Calculated properties

Q: What does r2SCAN give for RuBe$_{2}$ [P$\bar{6}$2m]?
A: The volume of the conventional unit cell is 94.68 Å³ and the number of atoms in the cell is 9.

Task: estimate the r2SCAN result for Ba$_{2}$Mg$_{4}$GaGe$_{3}$ [P$\bar{4}$m2].
Answer: volume of the conventional unit cell 249.8 Å³, number of formula units Z 1 and volume per atom 24.98 Å³

Task: estimate the r²SCAN+D3(BJ) result for 4Hb-tantalum disulfide [P6$_{3}$/mmc].
Answer: volume of the conventional unit cell (12 atoms) 230.3 Å³

Task: estimate the r2SCAN result for KNaIn$_{2}$I$_{2}$Br$_{2}$ [P2/m].
Answer: volume of the conventional unit cell (8 atoms) 302.5 Å³

Task: estimate the PET-OMat-S (machine-learned potential) result for Ta3Nb3P2N4 [P1].
Answer: volume of the conventional unit cell 154.1 Å³, number of atoms in the cell 12 and volume per atom 12.84 Å³

Q: What does HSE06 give for NbPt [Amm2]?
A: The volume of the conventional unit cell (Z = 6) is 197.1 Å³ and the volume per atom is 16.42 Å³.

Task: estimate the r2SCAN result for Na₆PdI₈ [Fm-3m, no. 225].
Answer: volume of the conventional unit cell (60 atoms) 2092 Å³

Q: What does r2SCAN give for Y3ZnSn2 [Pnma]?
A: The volume of the conventional unit cell (Z = 4) is 632.9 Å³ and the volume per atom is 26.37 Å³.

Q: What does PET-OMat-S (machine-learned potential) give for Cr3Si-type trimolybdenum silicide?
A: The volume of the conventional unit cell is 117.9 Å³ and the number of atoms in the cell is 8.

Task: estimate the PBE result for Ru$_{2}$TiSi [Fm$\bar{3}$m].
Answer: volume of the conventional unit cell (16 atoms) 215.7 Å³

Task: estimate the PBE result for La$_{5}$ScO$_{9}$ [P3m1].
Answer: volume of the conventional unit cell (Z = 1) 236.3 Å³

Q: What does MACE-MPA-0 (machine-learned potential) give for TaSi [Fm$\bar{3}$m]?
A: The volume of the conventional unit cell (Z = 4) is 130.6 Å³.

Task: estimate the PET-OMAD-S (machine-learned potential) result for YAgSeS [Cm].
Answer: volume of the conventional unit cell 378.0 Å³, number of formula units Z 4 and volume per atom 23.62 Å³

Task: estimate the PBEsol result for Ge$_{2}$SiC [Cm].
Answer: volume of the conventional unit cell 276.4 Å³, number of formula units Z 4 and volume per atom 17.27 Å³

Q: What does r²SCAN+rVV10 give for Bi$_{2}$SeSI$_{2}$ [Pm]?
A: The volume of the conventional unit cell (Z = 1) is 211.9 Å³.

Q: What does MACE-MPA-0 (machine-learned potential) give for In$_{2}$SnC [P6$_{3}$/mmc]?
A: The volume of the conventional unit cell is 168.3 Å³ and the number of formula units Z is 2.

Task: estimate the optB86b-vdW result for SnSb$_{2}$Te$_{4}$ [R$\bar{3}$m].
Answer: volume of the conventional unit cell (hexagonal axes) 682.1 Å³ and number of atoms in the cell 21

Q: What does r2SCAN give for SrZn [Pnma]?
A: The volume of the conventional unit cell (8 atoms) is 251.4 Å³.

Q: What does SCAN give for GeHgS$_{2}$ [P3m1]?
A: The volume of the conventional unit cell (Z = 1) is 95.01 Å³.

Q: What does PBEsol give for In3Al2AsSb4 [Imm2]?
A: The volume of the conventional unit cell is 618.2 Å³ and the number of formula units Z is 2.

Task: estimate the PET-OMAD-S (machine-learned potential) result for cesium lead iodide (CsPbI$_{3}$) [I4/mcm].
Answer: volume of the conventional unit cell 935.9 Å³ and number of atoms in the cell 20

Task: estimate the HISS result for RbSiH3 [P21/m].
Answer: volume of the conventional unit cell (10 atoms) 184.2 Å³

Q: What does PW91 give for CrTiCN [Cm]?
A: The volume of the conventional unit cell (Z = 2) is 75.07 Å³.

Q: What does r2SCAN give for magnesium selenate (MgSeO$_{4}$) [I$\bar{4}$]?
A: The volume of the conventional unit cell (12 atoms) is 221.9 Å³.